Simulation summary

According to DFT (PBEsol), rutile VO2 (-2.25% axial strain along [110] at fixed cross-section) has a net magnetic moment of 0.33 μB/atom. At the r2SCAN meta-GGA level, V3Ta2Si (P6_3/mmc) shows a net magnetic moment of 0.00 μB/atom.